crystal, space group, theory, result
BaCaMgTe3, Cmcm, r²SCAN, unit cell volume 839.8 Å³; number of atoms in the cell 24; volume per atom 34.99 Å³
zinc thioindate (ZnIn2S4), Cm, rev-vdW-DF2, unit-cell volume (14 atoms) 323.8 Å³
Ni5SbTe2, I4/mmm, r²SCAN+rVV10, unit cell volume (Z = 2) 270.4 Å³
CsZnBrCl2, Pnma, r²SCAN+rVV10, unit cell volume 626.6 Å³; number of formula units Z 4
LiSr2BrO6, Fm-3m, r²SCAN, conventional cell volume (Z = 4) 462.4 Å³
Sn2SiGe3, Cm, PET-OMat-S (machine-learned potential), conventional cell volume 326.7 Å³; number of formula units Z 2
IrZnIn, Pmmm, r²SCAN, volume of the conventional unit cell 56.94 Å³; number of atoms in the cell 3
β-beryllium diiodide, -, r²SCAN-L, conventional cell volume (Z = 32) 3385 Å³; volume per atom 35.26 Å³